Calculated properties

Task: estimate the r²SCAN+rVV10 result for Cs4AsBr (space group C2/c).
Answer: E above hull 43 meV per atom, cohesive energy per atom 2.23 eV per atom and theoretical density 3.79 g/cm3

Q: What does r²SCAN+rVV10 give for Pnma SrRuO3(010) on P63mc MoN(10-10)?
A: The work of separation W_sep is 3.37 J/m² and the closest atomic contact across the interface is 1.92 Å.